Simulation summary

- tetragonal Mn3Pd5 [P4/mmm, #123]: DFT-r2SCAN ρλ along the worst axis 31.2 ×10⁻¹⁶ Ω m²
- ZrTe2/ML WS2 junction: r2SCAN+rVV10 unrelaxed separation energy per unit area 0.265 J m⁻², interlayer distance 3.52 Å, WF of the contact 5.03 eV, E_vac(with sheet) − E_vac(without sheet) -0.0351 eV